Simulation summary

| compound | space group | case | method | remark | result |
|---|---|---|---|---|---|
| HgCdTe₂ | P3m1 | Te interstitial (Teᵢ) | DFT-HSE06 | - | (2+/1+) defect level above the top of the valence band 0.14 eV; (2+/1+) defect level below the bottom of the conduction band 0.48 eV; (1+/0) defect level above the top of the valence band 0.33 eV; (1+/0) defect level below the bottom of the conduction band 0.28 eV |
| Pb₅ZrTi₄O₁₅ (PZT 20/80) | Cmm2 | substitutional Bi on the Pb site (BiPb), 4e Wyckoff site, (x, y, z) = (0, 0.2, -0.01) | DFT-HSE06 | further charges may be stable | (1+/0) defect level above the top of the valence band 2.95 eV; (1+/0) defect level below the bottom of the conduction band 0.25 eV |